Simulation summary

titanium chloride (TiCl<sub>3</sub>) [P-62c, #190] | r2SCAN+rVV10 | unit cell volume 358.9 Å³ | number of formula units Z 4
SnGeSe2 [P4/nmm] | rev-vdW-DF2 | unit cell volume 208.1 Å³ | number of formula units Z 2
Zr-Ta-Zn compound ZrTa<sub>3</sub>Zn<sub>2</sub> [Fmm2, #42] | PET-OMAD-S (machine-learned potential) | unit cell volume 404.1 Å³ | number of formula units Z 4
LiSr4CuNi2N4 [Fmmm] | r²SCAN | unit cell volume 825.1 Å³ | number of atoms in the cell 48
Al5GaWO12 [P1, no. 1] | SevenNet-l3i5 (machine-learned potential) | unit cell volume 181.3 Å³ | number of formula units Z 1
B2 HfIr | GGA-PBE | unit cell volume 35.50 Å³ | number of atoms in the cell 2
zirconium lead carbide (Zr<sub>2</sub>PbC) [P6<sub>3</sub>/mmc, #194] | r2SCAN+SOC | unit cell volume 148.8 Å³ | number of atoms in the cell 8 | volume per atom 18.60 Å³
nickel platinum chloride (NiPtCl<sub>6</sub>) [R-3, #148] | GGA-PBEsol | unit cell volume (hexagonal axes, 24 atoms) 472.3 Å³